AgAu2O4 (I41/a) was studied in DFT (r2SCAN), where its volume equals 13 A^3/atom.

Electron carriers in RbVO2(IO3)2 (P-1) was studied in HSE06+SOC (remark: The electrons are so heavy that they may hop rather than move in bands, which the calculation assumes), where its S (300 K, doping 1e+18 cm⁻³) equals -711 μV K⁻¹, its S (300 K, doping 1e+19 cm⁻³) equals -512 μV K⁻¹, its S (300 K, doping 1e+20 cm⁻³) equals -314 μV K⁻¹ and its S (300 K, doping 1e+21 cm⁻³) equals -117 μV K⁻¹.

TmHO (R-3m) was studied in DFT (r2SCAN), where its volume equals 12 A^3/atom.

Within DFT (r2SCAN), RbK6NaO (P1) is found to have a calculated E_gap of 0.0 eV.

The (110) surface of fcc Nd (Fm-3m) was studied in DFT (r2SCAN), where its surface energy σ equals 0.9 J/m^2.

Cu2PdSnSe4 (I-42m) was studied in DFT (r2SCAN), where its σ_abs/V for a small spherical nanoparticle in water at λ = 400–700 nm equals 21 μm²/μm³ and its σ_abs/V for a small spherical nanoparticle in water at λ = 700–1350 nm equals 15 μm²/μm³.

Ge3N4 (P31c) was studied in DFT (r2SCAN), where its valence-band hole effective mass within the ab plane equals 45 m_e and its c-axis hole effective mass equals 0.51 m_e.

the (100) Ba3IrO7 surface (P4/mbm) (7.8 Å thick film) was studied in hybrid DFT (HSE06), where its maximum spin magnetic moment on a single atom equals 0.471 μB.

Within DFT (PBEsol), Na2AgAuTe2 (P-6m2) is found to have an enthalpy of formation of -0.5 eV per atom.

Electron carriers in HgAu2F8 (P4/mcc) was studied in r2SCAN+SOC, where its S (900 K, doping 1e+18 cm⁻³) equals -685 μV K⁻¹, its S (900 K, doping 1e+19 cm⁻³) equals -487 μV K⁻¹, its S (900 K, doping 1e+20 cm⁻³) equals -292 μV K⁻¹ and its S (900 K, doping 1e+21 cm⁻³) equals -113 μV K⁻¹.

Within DFT (r2SCAN), PbAs2O4 (P21/c) (temperature: 600 K) is found to have a lattice thermal conductivity along the a axis of 0.72 W/(m·K), a lattice thermal conductivity along [010] of 0.66 W/(m·K) and a lattice part of the thermal conductivity along c of 0.69 W/(m·K).

Within rSCAN, the (11-20) surface of wurtzite AlAs (P63mc) (18.0 Å film) (remark: doubtful: it includes the strain energy of another functional's geometry) is found to have a surface energy σ of 0.8 J/m^2.

Sc2PdZn6 (C2/m) was studied in DFT (r2SCAN), where its principal EFG component Vzz at the Sc site equals 1.71 ×10²¹ V/m², its Sc quadrupolar asymmetry parameter ηQ equals 0.49, its magnitude of the Sc quadrupole coupling constant equals 9.10 MHz, its position of the highest-frequency peak in the scandium NQR spectrum equals 1.90 MHz, its principal EFG component Vzz at the Pd site equals 1.69 ×10²¹ V/m² and its Pd quadrupolar asymmetry parameter ηQ equals 0.41.

CaAgTeF (P4/nmm) was studied in DFT (r2SCAN), where its frequency of the strongest Raman-active phonon equals 213 1/cm, its integrated intensity of the strongest Raman line as a percentage of the total equals 25, its scattering efficiency per unit path length and solid angle of the strongest Raman peak equals 350 ×10⁻⁹ per cm per sr, its total Raman scattering efficiency equals 1400 ×10⁻⁹ per cm per sr and its mean optical dielectric constant equals 6.09.

Within r2SCAN shifted to the HSE06 gap, SrCaYBiO6 (P-4n2) is found to have a long-wavelength index of refraction of 1.97, an ion-clamped dielectric constant of 3.87, a 589 nm refractive index of 2.02, a long-wavelength birefringence of 0.023, a birefringence (λ = 589 nm) of 0.020 and an Abbe value of 27.

A self-trapped hole (STH) in Li8Nb2O9 (P-1) was studied in DFT (r2SCAN), where its trapping energy E_trap equals 0.84 eV, its energy level above the valence band maximum equals 2.40 eV and its energy cost of the lattice distortion equals 1.56 eV.

Within DFT (r2SCAN), cubic BaSnO3 (Pm-3m) (at 600 K) is found to have a phonon thermal conductivity of 4.0 W/(m·K), a lattice thermal conductivity κ_pure of isotopically pure material of 4.1 W/(m·K), a lattice thermal conductivity including grain-boundary scattering (100 nm grains) of 3.4 W/(m·K), a lattice thermal diffusivity αL of 1.5 mm²/s, a constant-volume heat capacity of 2.78 MJ/(m³ K) and a Cv-weighted anharmonic phonon linewidth as % of frequency of 5.5.

the (12-32) NdAlO3 perovskite surface (R-3c) was studied in DFT (r2SCAN), where its surface energy σ equals 1.7 J/m^2.

Within r2SCAN+rVV10 shifted to the HSE06 gap, Gd6FeCl10 (P-1) is found to have a long-wavelength index of refraction of 2.36, an ion-clamped dielectric constant of 5.58, a 589 nm refractive index of 2.50, a long-wavelength birefringence of 0.170, a birefringence (λ = 589 nm) of 0.619 and an E_onset (direct absorption, α = 1/μm) of 1.04 eV.

Rb2SiS3 (C2/m) was studied in r2SCAN+rVV10, where its hole eff. mass (b direction) equals 3.7 m_e, its hole eff. mass (4° from bc-plane normal) equals 4.7 m_e and its mh at 4° to [001] equals 5.2 m_e.

SrMgFe(PO4)2 (P-1) was studied in r2SCAN+U, where its K/G equals 2.14, its longitudinal sound velocity vL equals 6.13 km s⁻¹, its transverse speed of sound equals 3.29 km s⁻¹, its average sound speed v_avg equals 3.67 km s⁻¹, its Debye temperature (ΘD) equals 479 K and its theoretical minimum κL equals 1.4 W/(m·K).

Within DFT (r2SCAN), Ca3CdON2 (P4/mmm) is found to have an average Bader charge of Ca of 1.48 e, an average Bader charge of Cd of 0.44 e, an average Bader charge of O of -1.52 e and an average Bader charge of N of -1.68 e.

Within r2SCAN+rVV10, AuTe2F (Cm) is found to have an elastic tensor component C46 of 9.5 GPa.

Cu2AuSn4 (R-3m) was studied in DFT (r2SCAN), where its σ_abs/V for a small spherical nanoparticle in water at λ = 400–700 nm equals 9.2 μm²/μm³ and its σ_abs/V for a small spherical nanoparticle in water at λ = 700–1350 nm equals 2.5 μm²/μm³.

Hf2PtGe2 (C2/m) was studied in DFT (r2SCAN), where its Fermi-level DOS projected onto Hf 5d orbitals (per eV per Hf atom) equals 0.50, its Fermi-level DOS projected onto Pt 5d orbitals (per eV per Pt atom) equals 0.14, its Fermi-level DOS projected onto Ge 4s orbitals (per eV per Ge atom) equals 0.011 and its Fermi-level DOS projected onto Ge 4p orbitals (per eV per Ge atom) equals 0.094.

Within PET-OMat-S (machine-learned potential), RbCoC4O4 (I-4) is found to have a compression modulus of 6 GPa.

Within DFT (r2SCAN), La3Ni13B2 (P6/mmm) is found to have a shear modulus G of 68.3 GPa, a Young's modulus of 178 GPa, a transverse contraction ratio of 0.30, a D_calc of 8.36 g/cm³, a K of 151 GPa and an elastic anisotropy (universal index) of 0.04.

Within DFT (r2SCAN), the (1-11) surface of CuScW2O8 (P-1) (ending in O over O and O) is found to have a surface energy σ of 0.6 J/m^2.

Within PET-MAD-S 1.6 (machine-learned potential), FrLiCuPo2 (I-4m2) (remark: doubtful: it relaxed to a cell whose proportions differ from the given one's by over 8%) is found to have a compression modulus of 23 GPa.

Within DFT (r2SCAN), rhombohedral LaGaO3 (R-3c) is found to have a Δa/a0 in percent at a ΔV/V0 of 1% of 0.32 and a percent change in lattice parameter c per 1% change in volume of 0.35.

Within DFT (r2SCAN), SrCa2WO6 (R3) is found to have a Sr-projected ⟨ωph⟩ of 148 1/cm, a Ca-projected ⟨ωph⟩ of 225 1/cm, a W-projected ⟨ωph⟩ of 183 1/cm and an O-projected ⟨ωph⟩ of 419 1/cm.

LiAuF2 (R-3m) was studied in DFT (r2SCAN), where its conduction-band effective mass equals 1.20 m_e.